According to r²SCAN+rVV10, ordered BaTe<sub>0.75</sub>S<sub>0.25</sub> [P2/c] has an average net Bader charge per Ba atom of 1.42 e, an average net Bader charge per Te atom of -1.40 e and an average net Bader charge per S atom of -1.49 e.

According to r²SCAN+U, MgZn<sub>2</sub>Fe<sub>3</sub>O<sub>8</sub> [R-3m] has an average net Bader charge per Mg atom of 1.75 e, an average net Bader charge per Zn atom of 1.35 e, an average net Bader charge per Fe atom of 1.93 e and an average net Bader charge per O atom of -1.28 e.

According to DFT-r2SCAN, CaGeN<sub>2</sub> [Pna2<sub>1</sub>] has an average net Bader charge per Ca atom of 1.50 e, an average net Bader charge per Ge atom of 2.02 e and an average net Bader charge per N atom of -1.76 e.

According to DFT-r2SCAN, Pd<sub>4</sub>S [P-42<sub>1</sub>c] has an average net Bader charge per Pd atom of 0.09 e and an average net Bader charge per S atom of -0.34 e.

At the r²SCAN+rVV10 level, C<sub>7</sub>H<sub>5</sub>Cl<sub>2</sub>O<sub>2</sub>Re [P2<sub>1</sub>/m] shows an average net Bader charge per Re atom of 1.52 e, an average net Bader charge per H atom of 0.16 e, an average net Bader charge per C atom of 0.17 e, an average net Bader charge per O atom of -1.19 e and an average net Bader charge per Cl atom of -0.56 e.

At the r²SCAN+rVV10 level, ScPSe<sub>3</sub> [R-3] shows an average net Bader charge per Sc atom of 1.70 e, an average net Bader charge per P atom of 0.33 e and an average net Bader charge per Se atom of -0.68 e.

At the DFT-r2SCAN level, CaAg<sub>8</sub>Ga<sub>4</sub> [I4/mmm] shows an average net Bader charge per Ca atom of 1.44 e, an average net Bader charge per Ag atom of -0.23 e and an average net Bader charge per Ga atom of 0.09 e.

At the DFT-r2SCAN level, Hf<sub>3</sub>Mn<sub>7</sub>Fe<sub>2</sub> [R-3m] shows an average net Bader charge per Hf atom of 1.33 e, an average net Bader charge per Mn atom of -0.38 e and an average net Bader charge per Fe atom of -0.65 e.

According to r²SCAN+rVV10, VSbS<sub>4</sub> [C2/m] has an average net Bader charge per V atom of 1.59 e, an average net Bader charge per Sb atom of 1.64 e and an average net Bader charge per S atom of -0.81 e.

According to DFT-r2SCAN, LaMg<sub>4</sub>Ni<sub>2</sub> [P4<sub>2</sub>/mnm] has an average net Bader charge per La atom of 1.14 e, an average net Bader charge per Mg atom of 1.23 e and an average net Bader charge per Ni atom of -3.04 e.

According to DFT-r2SCAN, La<sub>2</sub>CuAgSi<sub>2</sub> [P-6m2] has an average net Bader charge per La atom of 1.58 e, an average net Bader charge per Cu atom of -0.43 e, an average net Bader charge per Ag atom of -0.70 e and an average net Bader charge per Si atom of -1.01 e.

According to DFT-r2SCAN, Pd<sub>2</sub>ZrGa [Fm-3m] has an average net Bader charge per Pd atom of -0.94 e, an average net Bader charge per Zr atom of 1.74 e and an average net Bader charge per Ga atom of 0.14 e.

According to DFT-r2SCAN, MgAu<sub>2</sub> [Cmcm] has an average net Bader charge per Mg atom of 1.64 e and an average net Bader charge per Au atom of -0.82 e.

According to r²SCAN+U, Cu3MgNi4O12 [Im-3] has an average net Bader charge per Cu atom of 1.31 e, an average net Bader charge per Mg atom of 1.80 e, an average net Bader charge per Ni atom of 1.52 e and an average net Bader charge per O atom of -0.98 e.

At the r²SCAN+rVV10 level, RbCaCdBr5 [C2/c] shows an average net Bader charge per Rb atom of 0.86 e, an average net Bader charge per Ca atom of 1.57 e, an average net Bader charge per Cd atom of 1.04 e and an average net Bader charge per Br atom of -0.69 e.

According to r²SCAN+rVV10, FrHgAs [P6<sub>3</sub>/mmc] has an average net Bader charge per Fr atom of 0.74 e, an average net Bader charge per Hg atom of -0.09 e and an average net Bader charge per As atom of -0.65 e.

According to DFT-r2SCAN, MgRuSn [Fdd2] has an average net Bader charge per Mg atom of 1.58 e, an average net Bader charge per Ru atom of -1.30 e and an average net Bader charge per Sn atom of -0.28 e.

At the r²SCAN+rVV10 level, C<sub>9</sub>H<sub>16</sub>O<sub>5</sub>S [P2<sub>1</sub>] shows an average net Bader charge per C atom of 0.43 e, an average net Bader charge per H atom of 0.11 e, an average net Bader charge per O atom of -1.14 e and an average net Bader charge per S atom of 0.00 e.

According to DFT-r2SCAN, Tl2USi4O12 [C2/c] has an average net Bader charge per Tl atom of 0.84 e, an average net Bader charge per U atom of 3.09 e, an average net Bader charge per Si atom of 3.35 e and an average net Bader charge per O atom of -1.51 e.

At the r²SCAN+U level, Cs<sub>4</sub>Mn<sub>3</sub>F<sub>10</sub> [I4/mmm] shows an average net Bader charge per Cs atom of 0.91 e, an average net Bader charge per Mn atom of 1.64 e and an average net Bader charge per F atom of -0.86 e.

At the DFT-r2SCAN level, Sc<sub>4</sub>Ga<sub>2</sub>S [C2/m] shows an average net Bader charge per Sc atom of 1.40 e, an average net Bader charge per Ga atom of -1.88 e and an average net Bader charge per S atom of -1.86 e.

At the r²SCAN+rVV10 level, LaEuTe4 [P4mm] shows an average net Bader charge per La atom of 1.69 e, an average net Bader charge per Eu atom of 1.49 e and an average net Bader charge per Te atom of -0.79 e.

At the DFT-r2SCAN level, MnPd15Au4 [P4/mmm] shows an average net Bader charge per Mn atom of 0.98 e, an average net Bader charge per Pd atom of -0.02 e and an average net Bader charge per Au atom of -0.16 e.

At the DFT-r2SCAN level, ordered Ba<sub>0.0625</sub>Sr<sub>0.1875</sub>Ca<sub>0.75</sub> [P4/mmm] shows an average net Bader charge per Ba atom of 0.62 e, an average net Bader charge per Sr atom of 0.89 e and an average net Bader charge per Ca atom of -0.27 e.